Calculated properties

TiRhCu4 (F-43m)
functional: r2SCAN-L
unit cell volume: 305.8 Å³
number of formula units Z: 4

NaBaAgSnS4 (I-4)
functional: PET-OMAD-S (machine-learned potential)
cell volume: 400.9 Å³
number of atoms in the cell: 16

CoNi2Bi2S2 (C2/m)
functional: r2SCAN+rVV10
unit cell volume: 499.2 Å³
number of formula units Z: 4

CsF3 (Cmcm)
functional: DFT-r2SCAN
unit cell volume: 311.0 Å³
number of formula units Z: 4
volume per atom: 19.44 Å³

TaMoRh8 (Cmmm)
functional: PET-OMat-S (machine-learned potential)
cell volume: 292.2 Å³
number of formula units Z: 2
volume per atom: 14.61 Å³

zeta-Fe2C
functional: DFT-r2SCAN
unit cell volume: 113.8 Å³
number of atoms in the cell: 12

Ba2CdO3 (Pnma)
functional: DFT-PBEsol
volume of the unit cell (24 atoms): 423.9 Å³

IrCu3Al8 (C2)
functional: DFT-PBE
cell volume V (24 atoms): 365.5 Å³

Li2BaCaP2 (P-3m1)
functional: DFT-r2SCAN
volume of the unit cell: 132.5 Å³
number of formula units Z: 1
volume per atom: 22.08 Å³

Co (Fm-3m)
functional: DFT-PBEsol
unit cell volume: 41.65 Å³
number of atoms in the cell: 4

Fe2P2O7 (P21/c)
functional: DFT-PBEsol
volume of the conventional unit cell: 239.2 Å³
number of formula units Z: 2
volume per atom: 10.87 Å³

La5Si3 (I4/mcm)
functional: PET-MAD-S 1.6 (machine-learned potential)
volume of the unit cell (Z = 4): 877.8 Å³
volume per atom: 27.43 Å³

Ti4AlC2N3 (R3m)
functional: DFT-PBEsol
conventional cell volume (hexagonal axes, 30 atoms): 281.6 Å³

PdSe2 (Pa-3)
functional: r2SCAN+SOC
unit cell volume: 242.7 Å³
number of atoms in the cell: 12

HfNi2Si3 (P-4m2)
functional: DFT-r2SCAN
cell volume: 88.21 Å³
number of formula units Z: 1
volume per atom: 14.70 Å³

CaPd2As2 (I4/mmm)
functional: DFT-r2SCAN
volume of the unit cell (10 atoms): 189.2 Å³
volume per atom: 18.92 Å³